DFT results

Q: What does a test of r2SCAN+U's magnetic order (no splitting calculated) give for VLiO2 (I41/amd)?
A: The HSE06 mean altermagnetic band splitting is 0.000 eV.